r2SCAN+rVV10 predicts that orthorhombic InAgSr (space group Imm2, No. 44) (-1.5% biaxial strain in the (001) plane) has a density of states within about 0.2 eV of the Fermi level of 0.552 states/eV per atom, an energy relative to the unstrained cell of 2.919 meV/atom and a mean in-plane stress, positive in tension of -1.096 GPa. DFT (LDA) gives tetragonal ordered GaTe0.5Se0.5 (space group P4mm, No. 99) a density of states within about 0.2 eV of the Fermi level of 0.380 states/eV per atom and a mean Fermi velocity of 8.993 10⁵ m/s. DFT (PBEsol) gives Ti6O (space group P-31m) (+3.6% uniaxial strain along [0001]) a density of states within about 0.2 eV of the Fermi level of 0.832 states/eV per atom, an energy relative to the unstrained cell of 13.69 meV/atom and a uniaxial stress, positive in tension of 7.905 GPa. DFT (PBEsol) predicts that tetragonal PdWHf2 (space group P4/mmm, No. 123) (+3% uniaxial strain along [110]) has a density of states within about 0.2 eV of the Fermi level of 0.703 states/eV per atom, a mean Fermi velocity of 4.143 10⁵ m/s, an energy relative to the unstrained cell of 10.09 meV/atom and a uniaxial stress, positive in tension of 5.731 GPa.